MACE-MPA-0 (machine-learned potential) gives Nb2VFe (P4/mmm) a volume of the unit cell (4 atoms) of 60.61 Å³.

r2SCANh predicts that Ba2GaSe4 (P21/c, monoclinic) has a volume of the unit cell of 1740 Å³ and a number of formula units Z of 8.

GFN1-xTB (tight binding) predicts that Al2Ga3BP6 (Pmm2, orthorhombic) has a volume of the unit cell of 243.4 Å³, a number of formula units Z of 1 and a volume per atom of 20.28 Å³.

r²SCAN gives Sc3Ni3LiZn2Al3 (Imm2) a volume of the unit cell (Z = 2) of 349.2 Å³ and a volume per atom of 14.55 Å³.

HISS predicts that yttrium monosilicide (YSi) (P21/m, monoclinic) has a volume of the unit cell (4 atoms) of 85.80 Å³.

r2SCAN+U gives Cs2PbV3F12 (C2/m, monoclinic) a volume of the unit cell of 606.2 Å³ and a number of atoms in the cell of 36.

r²SCAN gives Cs3ClBr2 (P-3m1, trigonal) a volume of the unit cell (6 atoms) of 281.2 Å³.

DFT-LDA predicts that CaSnTe2 (P4/mmm, tetragonal) has a volume of the unit cell (Z = 1) of 121.4 Å³.

MACE-MPA-0 (machine-learned potential) predicts that MgCd2Se3 (C2, monoclinic) has a volume of the unit cell (Z = 4) of 616.3 Å³.

r²SCAN gives Mn3AsTe2 (R-3m, rhombohedral) a volume of the unit cell (hexagonal axes) of 394.9 Å³ and a number of atoms in the cell of 18.

GGA-PBE gives Sr2HfZrO6 (Amm2, orthorhombic) a volume of the unit cell of 288.0 Å³, a number of atoms in the cell of 20 and a volume per atom of 14.40 Å³.

GGA-PBE predicts that MgPbGe2N4 (Cm, monoclinic) has a volume of the unit cell (16 atoms) of 229.9 Å³ and a volume per atom of 14.37 Å³.